First-principles data

According to r²SCAN, La2GaSn (space group Amm2, No. 38) (remark: metallic, and in good metals electrons carry most of the heat) has an electronic heat conductivity λe at 300 K by the Wiedemann–Franz–Lorenz law of 7.6 W/(m·K), a bulk modulus divided by modulus of rigidity of 1.62, a longitudinal elastic wave velocity (vl) of 4.04 km/s, a sound velocity vT (shear mode) of 2.35 km/s, an average sound velocity of 2.61 km/s, a Debye temperature (ΘD) of 249 K and an amorphous limit of the lattice thermal conductivity of 0.50 W/(m·K). At the r²SCAN level, TiNbNi (space group Fmmm, No. 69) (remark: metallic, and in good metals electrons carry most of the heat) shows an electronic heat conductivity λe at 300 K by the Wiedemann–Franz–Lorenz law of 11 W/(m·K), a bulk modulus divided by modulus of rigidity of 3.04, a longitudinal elastic wave velocity (vl) of 5.91 km/s, a sound velocity vT (shear mode) of 2.83 km/s, an average sound velocity of 3.18 km/s, a Debye temperature (ΘD) of 383 K and an amorphous limit of the lattice thermal conductivity of 1.1 W/(m·K).